{"compound": "black dioptase (CuSiO3)", "space_group": "R-3", "system": "(10-11) surface", "method": "RPBE", "remark": "on (10−11), C next to Cu, H to Cu and O", "barrier to splitting gaseous CH4 in RPBE [eV]": 0.977, "transition-state energy for splitting CH4 in RPBE [eV]": 0.98}